[HSE06+D3(BJ)] BiSbTe2I2 (space group Pm): calculated band gap = 1.29 eV
[HSE06] AlGaNSb (space group Cc, #9): calculated smallest direct gap = 1.560 eV
[BEEF-vdW] ZrVTe4 (space group P-3m1), 1 + 1 superlattice: volume = 29.3 Å³/atom
[HSE06] zinc diselenite (space group Pbcn, #60), C atom occupying an O lattice site, multiplicity 4, Wyckoff letter c, fractional position 0, 0.43, 0.25 (remark: further charges may be stable): transition level above valence band (+1/0) = 2.32 eV, transition level below conduction band (+1/0) = 2.09 eV, transition level above valence band (0/-2) = 2.45 eV, transition level below conduction band (0/-2) = 1.95 eV
[r2SCAN] CuEr3SiS7 (space group P63, #173): elastic constant (C11) = 140 GPa, elastic constant (C12) = 45.0 GPa, elastic constant (C13) = 58.2 GPa, elastic constant (C33) = 81.7 GPa, elastic constant (C44) = 42.1 GPa
[TPSSh] In6PAs4Sb (space group P3m1, #156): calculated smallest direct gap = 0.306 eV
[r2SCAN] ZrHfCa2As4 (space group P2/m, #10): states at the Fermi level per eV per atom of its element (Ca 3d) = 0.075, states at the Fermi level per eV per atom of its element (Hf 5d) = 0.15, states at the Fermi level per eV per atom of its element (Zr 4d) = 0.21, states at the Fermi level per eV per atom of its element (As 4s) = 0.001, states at the Fermi level per eV per atom of its element (As 4p) = 0.096
[r2SCAN + spin-orbit coupling] palladium disulfide (space group C2/m, #12) (remark: The undoped crystal's own electrons and holes change the coefficient by 10 μV/K or more up to 10¹⁹ per cm³ at 300 K, up to 10²⁰ at 600 K and up to 10²⁰ at 900 K, and the second set's often at heavier doping and lower temperature too. Those values, of which some even have their sign reversed, hang on the gap, and on giving electrons and holes the same relaxation time. r2SCAN usually makes a gap too narrow. HSE06 gives these bands a gap of 0.84 eV): undoped conductivity over relaxation time (300 K) = 0.14 ×10¹⁸ per Ω m s, undoped conductivity over relaxation time (600 K) = 2.1 ×10¹⁸ per Ω m s, undoped conductivity over relaxation time (900 K) = 6.6 ×10¹⁸ per Ω m s